First-principles data

## AgRbBi2S4 [C2]
DFT-r2SCAN results
ΔEf: -0.5 eV per atom